We ran r2SCAN+rVV10, harmonic on CuPt-ordered InSb0.5As0.5 and found that its highest r2SCAN phonon frequency is 218 cm^-1, its r2SCAN phonon entropy S_ph(298 K) is 82.8 J/(mol K), its largest imaginary phonon frequency (r2SCAN, given as negative, 0 if none) is 0 cm^-1, its RMS displacement of Sb along one axis at 0 K (r2SCAN) is 0.0407 Å, its average vibrational frequency of Sb (r2SCAN) is 128 cm^-1 and its mean force constant of Sb (r2SCAN) is 146 N/m.
When Tb5SnTe5 (terbium tin telluride) (C2/m) is calculated with r2SCAN+rVV10, harmonic, the highest r2SCAN phonon frequency is 161 cm^-1, the r2SCAN phonon entropy S_ph(298 K) is 488 J/(mol K), the largest imaginary phonon frequency (r2SCAN, given as negative, 0 if none) is 0 cm^-1, the RMS displacement of Te along one axis at 0 K (r2SCAN) is 0.0388 Å, the average vibrational frequency of Te (r2SCAN) is 107 cm^-1 and the mean force constant of Te (r2SCAN) is 96 N/m.
We ran r2SCAN+rVV10, harmonic on SbSiTe3 (R-3) and found that its highest r2SCAN phonon frequency is 498 cm^-1, its r2SCAN phonon entropy S_ph(298 K) is 213.0 J/(mol K), its largest imaginary phonon frequency (r2SCAN, given as negative, 0 if none) is 0 cm^-1, its RMS displacement of Sb along one axis at 0 K (r2SCAN) is 0.0447 Å, its average vibrational frequency of Sb (r2SCAN) is 92 cm^-1 and its mean force constant of Sb (r2SCAN) is 73 N/m.
We ran r2SCAN+rVV10, harmonic on olivine-type GeMg2S4 and found that its highest r2SCAN phonon frequency is 456 cm^-1, its r2SCAN phonon entropy S_ph(298 K) is 179.9 J/(mol K), its largest imaginary phonon frequency (r2SCAN, given as negative, 0 if none) is 0 cm^-1, its RMS displacement of Ge along one axis at 0 K (r2SCAN) is 0.0405 Å, its average vibrational frequency of Ge (r2SCAN) is 215 cm^-1 and its mean force constant of Ge (r2SCAN) is 277 N/m.
We ran r2SCAN+rVV10, harmonic on VBO4 (I-4) and found that its highest r2SCAN phonon frequency is 1126 cm^-1, its r2SCAN phonon entropy S_ph(298 K) is 88.8 J/(mol K), its largest imaginary phonon frequency (r2SCAN, given as negative, 0 if none) is 0 cm^-1 and its heat capacity per unit volume at 298 K in the harmonic approximation (r2SCAN+vdW) is 1.893 MJ/(m³·K).
We ran r2SCAN+rVV10, harmonic on ordered PbTe0.5Se0.5 (R-3m) and found that its highest r2SCAN phonon frequency is 144 cm^-1, its r2SCAN phonon entropy S_ph(298 K) is 105.6 J/(mol K), its largest imaginary phonon frequency (r2SCAN, given as negative, 0 if none) is 0 cm^-1, its RMS displacement of Te along one axis at 0 K (r2SCAN) is 0.041 Å, its average vibrational frequency of Te (r2SCAN) is 88 cm^-1 and its mean force constant of Te (r2SCAN) is 62 N/m.
We ran r2SCAN+rVV10, harmonic on TiSe3 (titanium triselenide) (P2_1/m) and found that its highest r2SCAN phonon frequency is 344 cm^-1, its r2SCAN phonon entropy S_ph(298 K) is 138.4 J/(mol K) and its largest imaginary phonon frequency from dispersion-corrected r2SCAN (given as negative, 0 if none) is 0 cm^-1.
We ran r2SCAN+rVV10, harmonic on Be2GeHf4SiTe2 (Pmm2) and found that its highest r2SCAN phonon frequency is 627 cm^-1, its r2SCAN phonon entropy S_ph(298 K) is 299 J/(mol K), its largest imaginary phonon frequency (r2SCAN, given as negative, 0 if none) is 0 cm^-1, its RMS displacement of Ge along one axis at 0 K (r2SCAN) is 0.035 Å, its average vibrational frequency of Ge (r2SCAN) is 219 cm^-1 and its mean force constant of Ge (r2SCAN) is 226 N/m.
We ran r2SCAN+rVV10, harmonic on Ag2InAlSe4 (I-4) and found that its highest r2SCAN phonon frequency is 369 cm^-1, its r2SCAN phonon entropy S_ph(298 K) is 328.8 J/(mol K), its largest imaginary phonon frequency (r2SCAN, given as negative, 0 if none) is 0 cm^-1, its RMS displacement of Ag along one axis at 0 K (r2SCAN) is 0.0574 Å, its average vibrational frequency of Ag (r2SCAN) is 73 cm^-1 and its force constant averaged over Ag atoms (DFT, r2SCAN with dispersion) is 49 N/m.
We ran r2SCAN+rVV10, harmonic on OSr2Te (P4/nmm) and found that its highest r2SCAN phonon frequency is 471 cm^-1, its r2SCAN phonon entropy S_ph(298 K) is 145.6 J/(mol K), its largest imaginary phonon frequency (r2SCAN, given as negative, 0 if none) is 0 cm^-1, its RMS displacement of Te along one axis at 0 K (r2SCAN) is 0.0413 Å, its average vibrational frequency of Te (r2SCAN) is 86 cm^-1 and its mean force constant of Te (r2SCAN) is 61 N/m.
When Y2SeI2 (R-3m) is calculated with r2SCAN+rVV10, harmonic, the highest r2SCAN phonon frequency is 231 cm^-1, the r2SCAN phonon entropy S_ph(298 K) is 207.5 J/(mol K) and the largest imaginary phonon frequency from dispersion-corrected r2SCAN (given as negative, 0 if none) is 0 cm^-1.
When Ag2MgSiSe4 (I-42m) is calculated with r2SCAN+rVV10, harmonic, the highest r2SCAN phonon frequency is 437 cm^-1, the r2SCAN phonon entropy S_ph(298 K) is 312.0 J/(mol K), the largest imaginary phonon frequency (r2SCAN, given as negative, 0 if none) is 0 cm^-1, the RMS displacement of Ag along one axis at 0 K (r2SCAN) is 0.0582 Å, the average vibrational frequency of Ag (r2SCAN) is 74 cm^-1 and the force constant averaged over Ag atoms (DFT, r2SCAN with dispersion) is 53.5 N/m.
When Pt2InTe3 (platinum indium telluride) (P-3m1) is calculated with r2SCAN+rVV10, harmonic, the highest r2SCAN phonon frequency is 183 cm^-1, the r2SCAN phonon entropy S_ph(298 K) is 250.8 J/(mol K), the largest imaginary phonon frequency (r2SCAN, given as negative, 0 if none) is 0 cm^-1, the RMS displacement of Te along one axis at 0 K (r2SCAN) is 0.0356 Å, the average vibrational frequency of Te (r2SCAN) is 128 cm^-1 and the mean force constant of Te (r2SCAN) is 136 N/m.
We ran r2SCAN+rVV10, harmonic on TmScRh2Te2 (I-42d) and found that its highest r2SCAN phonon frequency is 246 cm^-1, its r2SCAN phonon entropy S_ph(298 K) is 213.0 J/(mol K), its largest imaginary phonon frequency (r2SCAN, given as negative, 0 if none) is 0 cm^-1, its RMS displacement of Te along one axis at 0 K (r2SCAN) is 0.0327 Å, its average vibrational frequency of Te (r2SCAN) is 139 cm^-1 and its mean force constant of Te (r2SCAN) is 157 N/m.
We ran r2SCAN+rVV10, harmonic on Ag2InGaSe4 (silver indium gallium selenide) (I-4) and found that its highest r2SCAN phonon frequency is 256 cm^-1, its r2SCAN phonon entropy S_ph(298 K) is 341.6 J/(mol K), its largest imaginary phonon frequency (r2SCAN, given as negative, 0 if none) is 0 cm^-1, its RMS displacement of Ag along one axis at 0 K (r2SCAN) is 0.0575 Å, its average vibrational frequency of Ag (r2SCAN) is 74 cm^-1 and its force constant averaged over Ag atoms (DFT, r2SCAN with dispersion) is 50 N/m.
We ran r2SCAN+rVV10, harmonic on Sc3Ag4Zn2 intermetallic (Cccm) and found that its highest r2SCAN phonon frequency is 267 cm^-1, its r2SCAN phonon entropy S_ph(298 K) is 351.0 J/(mol K), its largest imaginary phonon frequency (r2SCAN, given as negative, 0 if none) is 0 cm^-1, its r2SCAN+vdW rms vibrational amplitude of Zn per Cartesian direction at 0 K is 0.05 Å, its average vibrational frequency of Zn (r2SCAN) is 136 cm^-1 and its mean force constant of Zn (r2SCAN) is 86 N/m.
We ran r2SCAN+rVV10, harmonic on Tb5ZnTe4 (terbium zinc telluride) (I4/m) and found that its highest r2SCAN phonon frequency is 174 cm^-1, its r2SCAN phonon entropy S_ph(298 K) is 436 J/(mol K), its largest imaginary phonon frequency (r2SCAN, given as negative, 0 if none) is 0 cm^-1, its RMS displacement of Te along one axis at 0 K (r2SCAN) is 0.0366 Å, its average vibrational frequency of Te (r2SCAN) is 117 cm^-1 and its mean force constant of Te (r2SCAN) is 113 N/m.
We ran r2SCAN+rVV10, harmonic on Li3Zn2Sn4 intermetallic (P6_3/mmc) and found that its highest r2SCAN phonon frequency is 295 cm^-1, its r2SCAN phonon entropy S_ph(298 K) is 316.8 J/(mol K), its largest imaginary phonon frequency (r2SCAN, given as negative, 0 if none) is 0 cm^-1, its r2SCAN+vdW rms vibrational amplitude of Zn per Cartesian direction at 0 K is 0.0484 Å, its average vibrational frequency of Zn (r2SCAN) is 135 cm^-1 and its mean force constant of Zn (r2SCAN) is 80 N/m.
When As3Cd2SbSn2 (C2) is calculated with r2SCAN+rVV10, harmonic, the highest r2SCAN phonon frequency is 227 cm^-1, the r2SCAN phonon entropy S_ph(298 K) is 327.2 J/(mol K), the largest imaginary phonon frequency (r2SCAN, given as negative, 0 if none) is 0 cm^-1, the average vibrational frequency of Sn (r2SCAN) is 131 cm^-1 and the mean force constant of Sn (r2SCAN) is 154 N/m.
When chalcopyrite-ordered GaSb0.5As0.5 is calculated with r2SCAN+rVV10, harmonic, the highest r2SCAN phonon frequency is 270 cm^-1, the r2SCAN phonon entropy S_ph(298 K) is 70.0 J/(mol K), the largest imaginary phonon frequency (r2SCAN, given as negative, 0 if none) is 0 cm^-1, the RMS displacement of Sb along one axis at 0 K (r2SCAN) is 0.0375 Å, the average vibrational frequency of Sb (r2SCAN) is 135 cm^-1 and the mean force constant of Sb (r2SCAN) is 163 N/m.
We ran r2SCAN+rVV10, harmonic on Th5SbTe4 (P4/mmm) and found that its highest r2SCAN phonon frequency is 142 cm^-1, its r2SCAN phonon entropy S_ph(298 K) is 441 J/(mol K), its largest imaginary phonon frequency (r2SCAN, given as negative, 0 if none) is 0 cm^-1, its RMS displacement of Te along one axis at 0 K (r2SCAN) is 0.0358 Å, its average vibrational frequency of Te (r2SCAN) is 109 cm^-1 and its mean force constant of Te (r2SCAN) is 92 N/m.
When stannite Cu2SiTe4Zn (I-42m) is calculated with r2SCAN+rVV10, harmonic, the highest r2SCAN phonon frequency is 358 cm^-1, the r2SCAN phonon entropy S_ph(298 K) is 306.4 J/(mol K), the largest imaginary phonon frequency (r2SCAN, given as negative, 0 if none) is 0 cm^-1, the RMS displacement of Cu along one axis at 0 K (r2SCAN) is 0.0508 Å, the average vibrational frequency of Cu (r2SCAN) is 135 cm^-1 and the mean force constant of Cu (r2SCAN) is 79 N/m.
When TbSb2 (Cmce) is calculated with r2SCAN+rVV10, harmonic, the highest r2SCAN phonon frequency is 182 cm^-1, the r2SCAN phonon entropy S_ph(298 K) is 130.5 J/(mol K), the largest imaginary phonon frequency (r2SCAN, given as negative, 0 if none) is 0 cm^-1, the RMS displacement of Sb along one axis at 0 K (r2SCAN) is 0.0379 Å, the average vibrational frequency of Sb (r2SCAN) is 110 cm^-1 and the mean force constant of Sb (r2SCAN) is 95 N/m.
We ran r2SCAN+rVV10, harmonic on Cd4Te3Se (P-43m) and found that its highest r2SCAN phonon frequency is 182 cm^-1, its r2SCAN phonon entropy S_ph(298 K) is 372.8 J/(mol K), its largest imaginary phonon frequency (r2SCAN, given as negative, 0 if none) is 0 cm^-1, its RMS displacement of Te along one axis at 0 K (r2SCAN) is 0.0428 Å, its average vibrational frequency of Te (r2SCAN) is 109 cm^-1 and its mean force constant of Te (r2SCAN) is 108 N/m.
When CuSn2Sb3 (copper tin antimonide) (Cc) is calculated with r2SCAN+rVV10, harmonic, the highest r2SCAN phonon frequency is 215 cm^-1, the r2SCAN phonon entropy S_ph(298 K) is 251.4 J/(mol K), the largest imaginary phonon frequency (r2SCAN, given as negative, 0 if none) is 0 cm^-1, the RMS displacement of Sn along one axis at 0 K (r2SCAN) is 0.0413 Å, the average vibrational frequency of Sn (r2SCAN) is 121 cm^-1 and the mean force constant of Sn (r2SCAN) is 128 N/m.
We ran r2SCAN+rVV10, harmonic on Na2PtTe2 (sodium platinum telluride) (Cmc2_1) and found that its highest r2SCAN phonon frequency is 216 cm^-1, its r2SCAN phonon entropy S_ph(298 K) is 214.0 J/(mol K), its largest imaginary phonon frequency (r2SCAN, given as negative, 0 if none) is 0 cm^-1, its RMS displacement of Te along one axis at 0 K (r2SCAN) is 0.0413 Å, its average vibrational frequency of Te (r2SCAN) is 111 cm^-1 and its mean force constant of Te (r2SCAN) is 112 N/m.
When RbPt2Te3 (R-3m) is calculated with r2SCAN+rVV10, harmonic, the highest r2SCAN phonon frequency is 188 cm^-1, the r2SCAN phonon entropy S_ph(298 K) is 261.6 J/(mol K), the largest imaginary phonon frequency (r2SCAN, given as negative, 0 if none) is 0 cm^-1, the RMS displacement of Te along one axis at 0 K (r2SCAN) is 0.038 Å, the average vibrational frequency of Te (r2SCAN) is 130 cm^-1 and the mean force constant of Te (r2SCAN) is 144 N/m.